Calculated properties

- SnZr4C2S in P-6m2: r2SCAN meta-GGA field gradient Vzz (Sn) -31.9 ×10²¹ V/m², field gradient's asymmetry (Sn) 0.00, field gradient Vzz (C) 0.31 ×10²¹ V/m², field gradient's asymmetry (C) 0.00, field gradient Vzz (S) 2.62 ×10²¹ V/m², field gradient's asymmetry (S) 0.00
- Rb2TlScF6 in R-3: r2SCAN meta-GGA field gradient Vzz (Sc) 0.037 ×10²¹ V/m², field gradient's asymmetry (Sc) 0.00, quadrupole coupling size (Sc) 0.199 MHz, highest NQR line (Sc) 0.043 MHz, field gradient Vzz (F) 2.42 ×10²¹ V/m², field gradient's asymmetry (F) 0.20
- InMgCuTe3 in Cm: r²SCAN+rVV10 field gradient Vzz (Cu) -1.57 ×10²¹ V/m², field gradient's asymmetry (Cu) 0.98, quadrupole coupling size (Cu) 8.37 MHz, highest NQR line (Cu) 4.81 MHz, field gradient Vzz (Mg) -0.39 ×10²¹ V/m², field gradient's asymmetry (Mg) 0.76
- Mn3LiCs4Br12 in Im-3m: r²SCAN+U+rVV10 field gradient Vzz (Cs) -0.86 ×10²¹ V/m², field gradient's asymmetry (Cs) 0.00, quadrupole coupling size (Cs) 0.071 MHz, highest NQR line (Cs) 0.015 MHz, field gradient Vzz (Li) 0.00 ×10²¹ V/m², field gradient Vzz (Mn) -2.78 ×10²¹ V/m²
- Y8NSe3S4 in R-3m: r2SCAN meta-GGA field gradient Vzz (N) -0.17 ×10²¹ V/m², field gradient's asymmetry (N) 0.00, quadrupole coupling size (N) 0.085 MHz, highest NQR line (N) 0.064 MHz, field gradient Vzz (Se) -3.09 ×10²¹ V/m², field gradient's asymmetry (Se) 0.81
- Cu2La2CaO6 in I4/mmm: r2SCAN meta-GGA field gradient Vzz (Ca) -1.26 ×10²¹ V/m², field gradient's asymmetry (Ca) 0.00, quadrupole coupling size (Ca) 1.24 MHz, highest NQR line (Ca) 0.267 MHz, field gradient Vzz (La) -17.9 ×10²¹ V/m², field gradient's asymmetry (La) 0.00
- Zr4FeRh in P4/mcc: r2SCAN meta-GGA field gradient Vzz (Rh) -9.94 ×10²¹ V/m², field gradient's asymmetry (Rh) 0.00
- ZnHgTe2 in R3m: r²SCAN+rVV10 field gradient Vzz (Zn) -0.40 ×10²¹ V/m², field gradient's asymmetry (Zn) 0.00, quadrupole coupling size (Zn) 1.18 MHz, highest NQR line (Zn) 0.353 MHz